Calculated properties

| crystal | symmetry | theory | result |
|---|---|---|---|
| BaRh2B2 | #139 | r²SCAN | interband ε2 (3 eV) 9.4; interband ε2 (5 eV) 7.0 |
| Cu6CdAl8ThO24 | Pm-3 | r²SCAN | magnetic moment 0.00 μB per atom |
| BaNiPu2N4 | #63 | r²SCAN | mean Bader basin volume (Ba) 23.3 Å³; mean Bader basin volume (Ni) 10.5 Å³; mean Bader basin volume (Pu) 16.8 Å³; mean Bader basin volume (N) 13.4 Å³ |
| Zr4Pd2In5 | #10 | r²SCAN | elastic constant (C46) 3.1 GPa |